Calculated properties

hexagonal LiCdBO<sub>3</sub> by r²SCAN (remark: signs depend on the cell's orientation) → bare electronic contribution to r<sub>11</sub> -1.11 pm/V, bare electronic contribution to r<sub>22</sub> 0.58 pm/V
ZnBeSe<sub>2</sub> (I-42d) by r²SCAN (remark: signs depend on the cell's orientation) → bare electronic contribution to r<sub>63</sub> -1.20 pm/V, bare electronic contribution to r<sub>41</sub> -1.23 pm/V
Li<sub>4</sub>Ga<sub>3</sub>Si<sub>3</sub>O<sub>12</sub>Br (P-43n) by r²SCAN (remark: signs depend on the cell's orientation) → bare electronic contribution to r<sub>41</sub> -0.44 pm/V
CaSnTeO<sub>6</sub> (P312) by r²SCAN (remark: signs depend on the cell's orientation) → bare electronic contribution to r<sub>22</sub> -0.16 pm/V, bare electronic contribution to r<sub>41</sub> 0.00 pm/V
YBi2ScO6 (R3) by r²SCAN (remark: signs depend on the cell's orientation) → bare electronic contribution to r<sub>33</sub> -1.07 pm/V, bare electronic contribution to r<sub>13</sub> -1.04 pm/V, bare electronic contribution to r<sub>51</sub> -1.09 pm/V, bare electronic contribution to r<sub>22</sub> -0.25 pm/V, bare electronic contribution to r<sub>41</sub> 0.00 pm/V, bare electronic contribution to r<sub>11</sub> -0.17 pm/V
Bi4Ti3O12 (Pc) by r²SCAN (remark: signs depend on the cell's orientation) → bare electronic contribution to r<sub>33</sub> -1.68 pm/V, bare electronic contribution to r<sub>23</sub> -0.02 pm/V, bare electronic contribution to r<sub>13</sub> -0.33 pm/V, bare electronic contribution to r<sub>42</sub> -0.02 pm/V, bare electronic contribution to r<sub>51</sub> -0.33 pm/V, bare electronic contribution to r<sub>62</sub> -0.09 pm/V
LiGeBO<sub>4</sub> (I-4) by r²SCAN (remark: signs depend on the cell's orientation) → bare electronic contribution to r<sub>51</sub> -0.65 pm/V, bare electronic contribution to r<sub>13</sub> -0.66 pm/V, bare electronic contribution to r<sub>41</sub> 0.62 pm/V, bare electronic contribution to r<sub>63</sub> 0.62 pm/V
Y<sub>2</sub>P<sub>4</sub>O<sub>13</sub> (C222<sub>1</sub>) by r²SCAN (remark: signs depend on the cell's orientation) → bare electronic contribution to r<sub>63</sub> 0.02 pm/V, bare electronic contribution to r<sub>41</sub> 0.02 pm/V, bare electronic contribution to r<sub>52</sub> 0.02 pm/V